Formula  Symmetry  Functional  Result
TiPtSTe3  Pm, No. 6  PBE+D3(BJ)  unit cell volume (6 atoms) 139.5 Å³
ScCu2Au2Sn  Imm2, No. 44  HSE06  unit cell volume (12 atoms) 208.5 Å³; volume per atom 17.38 Å³
antiperovskite Ti3InN  -  r2SCAN  volume of the unit cell 73.80 Å³; number of formula units Z 1
TaHf2S3Se3  Cm, No. 8  rev-vdW-DF2  conventional cell volume 401.4 Å³; number of atoms in the cell 18
Hf2TeSe6  P-31m, No. 162  rev-vdW-DF2  volume of the conventional unit cell (Z = 1) 233.8 Å³
Ta10Te5Se13  Cm, No. 8  r²SCAN+rVV10  volume of the unit cell 1249 Å³; number of formula units Z 2
Sn4O5  C2/m  SevenNet-l3i5 (machine-learned potential)  conventional cell volume 292.1 Å³; number of formula units Z 2; volume per atom 16.23 Å³
TiW  Pmmn, No. 59  PET-MAD-S 1.6 (machine-learned potential)  volume of the unit cell 65.76 Å³; number of formula units Z 2; volume per atom 16.44 Å³
TiTa2Co9  P-3m1, No. 164  r2SCAN  unit cell volume (Z = 1) 141.0 Å³; volume per atom 11.75 Å³
NiCo3O8  R-3m, No. 166  r²SCAN+U+rVV10  cell volume (hexagonal axes) 355.3 Å³; number of atoms in the cell 36; volume per atom 9.870 Å³
K8Ag2Au2BiSb3  Cm, No. 8  PBE  conventional cell volume (Z = 2) 1134 Å³
ScSbSe3  Cm, No. 8  rVV10  cell volume V (10 atoms) 263.3 Å³
Mo3CrN4  P-6m2, No. 187  PBEsol  unit-cell volume (Z = 1) 74.63 Å³
SrGe2O3S2  P21/c, No. 14  r2SCAN  unit cell volume (32 atoms) 595.2 Å³; volume per atom 18.60 Å³
alpha-AlF3  R-3c, No. 167  PET-OMat-S (machine-learned potential)  unit-cell volume (hexagonal axes) 277.8 Å³; number of formula units Z 6; volume per atom 11.57 Å³
YAcF6  P42/m  r2SCAN  cell volume (Z = 2) 242.9 Å³; volume per atom 15.18 Å³
GeBiSbTe4  C2/m, No. 12  PBEsol  unit-cell volume 829.0 Å³; number of formula units Z 4
SrRhIrGe2  I-4m2, No. 119  N12  unit cell volume 183.9 Å³; number of atoms in the cell 10; volume per atom 18.39 Å³
ZrPt  Cmcm, No. 63  PBEsol  cell volume V 149.4 Å³; number of formula units Z 4; volume per atom 18.68 Å³
CsSnFBr2  P21/m, No. 11  HSE03+SOC  volume of the conventional unit cell (Z = 2) 331.9 Å³; volume per atom 33.19 Å³
Au3Ag2BiIn2  Fmmm, No. 69  PBEsol  volume of the conventional unit cell 1269 Å³; number of formula units Z 8
Be4Te3O  P-43m, No. 215  PBEsol  unit cell volume (Z = 1) 138.7 Å³
La2Ni4CuSb3  P-4m2, No. 115  r2SCAN  volume of the conventional unit cell 191.3 Å³; number of formula units Z 1
CuTaO3  C2/m, No. 12  r2SCAN  volume of the conventional unit cell 548.4 Å³; number of atoms in the cell 40; volume per atom 13.71 Å³
Nb11N14  P31  r2SCAN  cell volume (Z = 3) 851.2 Å³; volume per atom 11.35 Å³
Gd3Os  Pnma  r2SCAN  conventional cell volume (Z = 4) 437.1 Å³; volume per atom 27.32 Å³
K2PbP3  R-3m  LDA  unit cell volume (hexagonal axes, 18 atoms) 408.2 Å³; volume per atom 22.68 Å³
Mn2NiRh5B2  P4/mbm, No. 127  r2SCAN  volume of the conventional unit cell 245.4 Å³; number of formula units Z 2
CdHg6SeTe2S4  Cm  PET-OMat-S+D3(BJ) (machine-learned potential)  conventional cell volume (28 atoms) 803.3 Å³
Li3CuBe2Se4  I-42m, No. 121  r²SCANh  cell volume V 335.4 Å³; number of atoms in the cell 20
D019 Ti3In  P63/mmc, No. 194  HISS  unit-cell volume (Z = 2) 141.4 Å³
Mn2Pd3  I4/mmm, No. 139  r2SCAN  volume of the conventional unit cell (10 atoms) 147.6 Å³